Simulation summary

According to rVV10, UNi4Pt (space group R3m) has a cell volume (hexagonal axes, 18 atoms) of 259.4 Å³ and a volume per atom of 14.41 Å³.

At the r2SCAN+rVV10 level, rhombohedral AlGeTe (space group R-3m) shows a cell volume (hexagonal axes) of 506.0 Å³ and a number of atoms in the cell of 18.

At the DFT (PBE) level, monoclinic Ga3InO6 (space group Cm) shows a cell volume of 240.5 Å³ and a number of atoms in the cell of 20.

According to r2SCAN meta-GGA, monoclinic WHf2 (space group C2/m) has a cell volume (Z = 4) of 238.1 Å³.

At the PET-MAD-S 1.6 (machine-learned potential) level, rhombohedral Al2AsSb (space group R3m) shows a cell volume (hexagonal axes, 12 atoms) of 313.9 Å³.

According to DFT (PBE), rhombohedral Hg5S3Te2 (space group R3m) has a cell volume (hexagonal axes, 30 atoms) of 921.6 Å³.

At the MACE-MPA-0 (machine-learned potential) level, tetragonal AlGa2P3 (space group I-4m2) shows a cell volume of 250.1 Å³, a number of atoms in the cell of 12 and a volume per atom of 20.84 Å³.

According to r2SCAN+rVV10, hexagonal ReSnS2Se2 (space group P-6m2) has a cell volume of 129.7 Å³, a number of atoms in the cell of 6 and a volume per atom of 21.62 Å³.